Calculated properties

Compound & Symmetry & Method & Result \\
\hline
wurtzite InP & P63mc & GFN1-xTB (tight binding) & cell volume V 106.8 Å³; number of atoms in the cell 4; volume per atom 26.70 Å³ \\
BiAsTe$_3$ & C2/m & HSE06+D3(BJ) & conventional cell volume (20 atoms) 593.0 Å³ \\
CaCdO2 & P63mc & r2SCANh & conventional cell volume (8 atoms) 106.8 Å³; volume per atom 13.35 Å³ \\
Ba2SrCaSe4 & Cmmm & PET-OMat-S+D3(BJ) (machine-learned potential) & cell volume V 516.3 Å³; number of atoms in the cell 16 \\
CuAt & F$\bar{4}$3m & r2SCAN+rVV10 & cell volume 237.7 Å³; number of formula units Z 4 \\
La$_3$PSe$_2$ & C2/m & r2SCAN+rVV10 & cell volume V 670.8 Å³; number of atoms in the cell 24 \\
Al (aluminum) & - & DFT (LDA) & unit cell volume (4 atoms) 62.50 Å³ \\
Cs$_4$Ni$_6$Sb$_3$As$_3$ & P$\bar{6}$m2 & r2SCAN+rVV10 & unit cell volume 425.3 Å³; number of atoms in the cell 16 \\